First-principles data

Crystal  Symmetry  Theory  Result  experiment
CrSi23O48  C2, monoclinic  DFT-r2SCAN  elastic shear modulus 41 GPa; Young modulus 91 GPa  -
CaNdCoO4  I4mm  r2SCAN+U  elastic shear modulus 104 GPa; Young modulus 261 GPa  -
Ca4PtZn3  Pmm2, orthorhombic  DFT-r2SCAN  elastic shear modulus 18.9 GPa; Young modulus 49.0 GPa; Poisson's ratio ν 0.30; ρ 4.54 g/cm3; hydrostatic bulk modulus 39.8 GPa; universal anisotropy index A^U 0.43  -
CoInTeO6  P312, trigonal  r2SCAN+U  elastic shear modulus 92.8 GPa; Young modulus 239 GPa; Poisson's ratio ν 0.29; ρ 6.64 g/cm3; hydrostatic bulk modulus 180 GPa; universal anisotropy index A^U 0.19  -
GdTa3O9  P21/m  DFT-r2SCAN  elastic shear modulus 93 GPa; Young modulus 230 GPa  -
Sc4ZrAl  Cmmm, orthorhombic  DFT-r2SCAN  elastic shear modulus 39.3 GPa; Young modulus 98.5 GPa; Poisson's ratio ν 0.25; ρ 3.66 g/cm3; hydrostatic bulk modulus 66.8 GPa; universal anisotropy index A^U 0.74  -
Sr4Ir2Ga3  C2/m, monoclinic  DFT-r2SCAN  elastic shear modulus 24.3 GPa; Young modulus 61.6 GPa; Poisson's ratio ν 0.27; ρ 6.53 g/cm3; hydrostatic bulk modulus 42.9 GPa; universal anisotropy index A^U 0.83  -
Na3SbO4  P2/c  DFT-r2SCAN  elastic shear modulus 51.5 GPa; Young modulus 127 GPa; Poisson's ratio ν 0.23; ρ 4.36 g/cm3; hydrostatic bulk modulus 77.1 GPa; universal anisotropy index A^U 0.59  -
YAgSeS  R-3m, rhombohedral  DFT-r2SCAN  elastic shear modulus 18.4 GPa; Young modulus 50.7 GPa; Poisson's ratio ν 0.37; ρ 5.47 g/cm3; hydrostatic bulk modulus 67.3 GPa; universal anisotropy index A^U 1.0  -
SrRh2B2N  I4/mmm, tetragonal  DFT-r2SCAN  elastic shear modulus 73.9 GPa; Young modulus 196 GPa; Poisson's ratio ν 0.32; ρ 7.26 g/cm3; hydrostatic bulk modulus 186 GPa; universal anisotropy index A^U 1.7  -
Sr2AgAu4Ge3  P-4m2, tetragonal  DFT-r2SCAN  elastic shear modulus 19.5 GPa; Young modulus 54.0 GPa; Poisson's ratio ν 0.39; ρ 9.81 g/cm3; hydrostatic bulk modulus 79.6 GPa; universal anisotropy index A^U 0.64  -
Pd4PtSn10  R-3m  DFT-r2SCAN  elastic shear modulus 26.5 GPa; Young modulus 72.6 GPa; Poisson's ratio ν 0.37; ρ 8.83 g/cm3; hydrostatic bulk modulus 94.0 GPa; universal anisotropy index A^U 0.01  -
Bi4Ti3O12  Pc  DFT-r2SCAN  elastic shear modulus 53.5 GPa; Young modulus 132 GPa; Poisson's ratio ν 0.24; ρ 7.94 g/cm3; hydrostatic bulk modulus 82.8 GPa; universal anisotropy index A^U 0.69  Bi4Ti3O12 (phase not stated): density = 7.8 g/cm³ (single crystal, pycnometric)
TaMn2GeC2  P63/mmc  DFT-r2SCAN  elastic shear modulus 102 GPa; Young modulus 245 GPa  -
ordered Hf0.5Zr0.5Ru  Fm-3m, cubic  DFT-r2SCAN  elastic shear modulus 99.2 GPa; Young modulus 256 GPa; Poisson's ratio ν 0.29; ρ 11.5 g/cm3; hydrostatic bulk modulus 201 GPa; universal anisotropy index A^U 0.42  -
Mg5PdGa4  P4/mmm, tetragonal  DFT-r2SCAN  elastic shear modulus 16.4 GPa; Young modulus 45.1 GPa; Poisson's ratio ν 0.38; ρ 4.68 g/cm3; hydrostatic bulk modulus 60.1 GPa; universal anisotropy index A^U 5.8  -